DFT results

Task: estimate the r²SCAN result for Ba2Mg3In5 (P-4m2).
Answer: absorption cross section per particle volume (C_abs/V) for a small sphere immersed in water, 400 to 700 nm 17 μm²/μm³ and absorption cross section per particle volume (C_abs/V) for a small sphere immersed in water, 700 to 1350 nm 5.7 μm²/μm³

Task: estimate the r²SCAN result for ScMnRhPt (F-43m, no. 216).
Answer: absorption cross section per particle volume (C_abs/V) for a small sphere immersed in water, 400 to 700 nm 20 μm²/μm³ and absorption cross section per particle volume (C_abs/V) for a small sphere immersed in water, 700 to 1350 nm 5.6 μm²/μm³

Task: estimate the r²SCAN result for TaMo3 (P21/m, no. 11).
Answer: absorption cross section per particle volume (C_abs/V) for a small sphere immersed in water, 400 to 700 nm 9.9 μm²/μm³ and absorption cross section per particle volume (C_abs/V) for a small sphere immersed in water, 700 to 1350 nm 3.8 μm²/μm³

Q: What does r2SCAN+rVV10 give for GeP (P-3m1, no. 164)?
A: The absorption cross section per particle volume (C_abs/V) for a small sphere immersed in water, 400 to 700 nm is 8.7 μm²/μm³ and the absorption cross section per particle volume (C_abs/V) for a small sphere immersed in water, 700 to 1350 nm is 2.3 μm²/μm³.

Q: What does r²SCAN give for Pd5AuP (P4/mmm, no. 123)?
A: The absorption cross section per particle volume (C_abs/V) for a small sphere immersed in water, 400 to 700 nm is 17 μm²/μm³ and the absorption cross section per particle volume (C_abs/V) for a small sphere immersed in water, 700 to 1350 nm is 5.3 μm²/μm³.

Q: What does r²SCAN give for AuIn (P63/mmc)?
A: The absorption cross section per particle volume (C_abs/V) for a small sphere immersed in water, 400 to 700 nm is 12 μm²/μm³ and the absorption cross section per particle volume (C_abs/V) for a small sphere immersed in water, 700 to 1350 nm is 3.4 μm²/μm³.

Task: estimate the r²SCAN result for La3O4Te (P4/mmm).
Answer: absorption cross section per particle volume (C_abs/V) for a small sphere immersed in water, 400 to 700 nm 3.0 μm²/μm³ and absorption cross section per particle volume (C_abs/V) for a small sphere immersed in water, 700 to 1350 nm 26 μm²/μm³

Task: estimate the r2SCAN+rVV10 result for La2YCoBi (P4/mmm, no. 123).
Answer: absorption cross section per particle volume (C_abs/V) for a small sphere immersed in water, 400 to 700 nm 13 μm²/μm³ and absorption cross section per particle volume (C_abs/V) for a small sphere immersed in water, 700 to 1350 nm 6.3 μm²/μm³

Q: What does r²SCAN give for La3CoGe (P21/m)?
A: The absorption cross section per particle volume (C_abs/V) for a small sphere immersed in water, 400 to 700 nm is 14 μm²/μm³ and the absorption cross section per particle volume (C_abs/V) for a small sphere immersed in water, 700 to 1350 nm is 5.0 μm²/μm³.

Q: What does r2SCAN+rVV10 give for Pd2PtBi6 (P-31m)?
A: The absorption cross section per particle volume (C_abs/V) for a small sphere immersed in water, 400 to 700 nm is 13 μm²/μm³ and the absorption cross section per particle volume (C_abs/V) for a small sphere immersed in water, 700 to 1350 nm is 3.1 μm²/μm³.

Q: What does r²SCAN give for Cu12Zn3Ge (P4/mmm, no. 123)?
A: The absorption cross section per particle volume (C_abs/V) for a small sphere immersed in water, 400 to 700 nm is 27 μm²/μm³ and the absorption cross section per particle volume (C_abs/V) for a small sphere immersed in water, 700 to 1350 nm is 1.4 μm²/μm³.

Q: What does r²SCAN give for Mg4AuGa (P4/mmm, no. 123)?
A: The absorption cross section per particle volume (C_abs/V) for a small sphere immersed in water, 400 to 700 nm is 22 μm²/μm³ and the absorption cross section per particle volume (C_abs/V) for a small sphere immersed in water, 700 to 1350 nm is 3.1 μm²/μm³.